First-principles data

Formula & Symmetry & experimental value & Theory & Result \\
\hline
CrAsSe$_{4}$ & #12 & - & r2SCAN+rVV10 & shear modulus 15.9 GPa; Young's modulus 41.6 GPa; Poisson ratio 0.31; density 5.60 g/cm³; hydrostatic bulk modulus 23.9 GPa; universal anisotropy index 6.3 \\
TaOsSb3 & P-4c2 & - & r2SCAN meta-GGA & shear modulus 59 GPa; Young's modulus 152 GPa \\
Li$_{2}$TcI$_{6}$ & #162 & - & r2SCAN meta-GGA & shear modulus 11 GPa; Young's modulus 27 GPa \\
rock-salt ScS & #225 & density 3.59 g/cm³ (pycnometry) & r2SCAN meta-GGA & shear modulus 58.9 GPa; Young's modulus 149 GPa; Poisson ratio 0.27; density 3.62 g/cm³; hydrostatic bulk modulus 107 GPa; universal anisotropy index 1.5 \\
Ba$_{2}$YO$_{3}$F & #129 & - & r2SCAN meta-GGA & shear modulus 36.6 GPa; Young's modulus 95.9 GPa; Poisson ratio 0.31; density 5.49 g/cm³; hydrostatic bulk modulus 83.3 GPa; universal anisotropy index 0.22 \\
HP-KB$_{3}$O$_{5}$ & - & - & r2SCAN meta-GGA & shear modulus 51.7 GPa; Young's modulus 122 GPa; Poisson ratio 0.18; density 2.71 g/cm³; hydrostatic bulk modulus 47.6 GPa; universal anisotropy index 3.7 \\
RuZn$_{5}$ & #189 & - & DFT (PBEsol) & shear modulus 39 GPa; Young's modulus 106 GPa \\
Zr2TiInN & P4/mmm & - & r2SCAN meta-GGA & shear modulus 53.8 GPa; Young's modulus 144 GPa; Poisson ratio 0.34; density 6.94 g/cm³; hydrostatic bulk modulus 150 GPa; universal anisotropy index 3.1 \\